DFT results

HSE06 + spin-orbit coupling predicts that free carriers (electrons) in Ag2CdI4 (I-42m, tetragonal) has a Seebeck coefficient at 600 K and a carrier concentration of 1e+18 cm⁻³ of -416 μV K⁻¹, a Seebeck coefficient at 600 K and a carrier concentration of 1e+19 cm⁻³ of -225 μV K⁻¹ and a Seebeck coefficient at 600 K and a carrier concentration of 1e+20 cm⁻³ of -78 μV K⁻¹.